Q: What does r2SCAN meta-GGA give for Ru2 Sc1 Si2 (I4/mmm, #139)?
A: The bulk modulus is 175 GPa.

Q: What does r2SCAN meta-GGA give for Co1 Sc1 Ti1 (P6̄2m, #189)?
A: The states at the Fermi level is 1.14 per eV per atom.

Task: estimate the r2SCAN meta-GGA result for In2 Pd3 Sn1 Y3 (Amm2, #38).
Answer: reflectance (450 nm) 49 %, reflectance (550 nm) 47 %, reflectance (633 nm) 50 % and reflectance (650 nm) 50 %

Q: What does r2SCAN+rVV10 and r2SCAN give for Al1 Ga1 Se4 Sr1 (P4/nbm, #125)?
A: The electron Frohlich coupling is 1.02, the electron polaron binding is 28 meV, the electron polaron mass is 0.39 m_e, the hole Frohlich coupling is 1.60, the hole polaron binding is 44 meV and the hole polaron mass is 1.1 m_e.

Task: estimate the DFT-LDA result for Cl6 Cs2 Ge1 Zn1 (Fm3̄m, #225).
Answer: formation energy -1.64 eV per atom

Task: estimate the r2SCAN shifted to the HSE06 gap+SOC result for Bi1 C2 Cs1 O6 (C2/c, #15).
Answer: refractive index at 589 nm (at 15° from c) 1.76, refractive index at 589 nm (along b) 1.80 and refractive index at 589 nm (at 37° from a) 1.86

Q: What does r2SCAN meta-GGA give for Cs2 F12 Hg3 Rb1 (C2, #5)?
A: The energy above hull is 23 meV/atom, the cohesive energy is 2.68 eV/atom, the density is 5.57 g/cm³ and the formation energy with spin-orbit coupling is -1.911 eV/atom.

Q: What does r2SCAN meta-GGA give for MgZnSb2O7 (C2)?
A: The formation energy is -1.70 eV per atom.